Q: What does revPBE+D3 give for tetragonal TmAu2 (space group I4/mmm, #139)?
A: The unit cell volume is 116.8 Å³, the number of formula units Z is 2 and the volume per atom is 19.46 Å³.

Task: estimate the DFT (r2SCAN) result for tetragonal CsPtAg (space group P42/mmc, #131).
Answer: conventional cell volume 238.6 Å³ and number of atoms in the cell 6

Task: estimate the DFT (PBEsol) result for tetragonal Cu2AlInSe4 (space group I-4, #82).
Answer: volume of the unit cell 362.2 Å³, number of formula units Z 2 and volume per atom 22.64 Å³

Task: estimate the PBE+D3(BJ) result for CuZnAlSb2 (space group Pmmm).
Answer: cell volume 105.7 Å³ and number of formula units Z 1

Q: What does PET-MAD-S 1.6+D3(BJ) (machine-learned potential) give for InTe (space group P63/mmc)?
A: The conventional cell volume (8 atoms) is 283.4 Å³.

Q: What does hybrid DFT (HSE06) give for hexagonal Li2CaNb4O8 (space group P-62m, #189)?
A: The unit cell volume is 496.8 Å³, the number of formula units Z is 3 and the volume per atom is 11.04 Å³.

Task: estimate the DFT (PBE) result for monoclinic ZrTa3Si4 (space group Pm, #6).
Answer: volume of the conventional unit cell 127.6 Å³ and number of atoms in the cell 8

Q: What does DFT (PBEsol) give for GeSi2C2Sn (space group P3m1)?
A: The cell volume is 92.13 Å³, the number of formula units Z is 1 and the volume per atom is 15.36 Å³.

Q: What does hybrid DFT (HSE06) give for tetragonal lanthanum oxybromide (space group P4/nmm, #129)?
A: The unit cell volume (6 atoms) is 141.5 Å³ and the volume per atom is 23.58 Å³.

Task: estimate the DFT (r2SCAN) result for orthorhombic Co2Ni3In (space group Cmmm, #65).
Answer: volume of the conventional unit cell 145.2 Å³ and number of atoms in the cell 12

Q: What does r2SCAN+rVV10 give for rhombohedral ZnPbO3 (space group R32, #155)?
A: The unit-cell volume (hexagonal axes) is 366.2 Å³ and the number of atoms in the cell is 30.

Task: estimate the hybrid DFT (HSE06) result for tetragonal yttrium tantalate (space group P4/nbm, #125).
Answer: unit cell volume (12 atoms) 144.9 Å³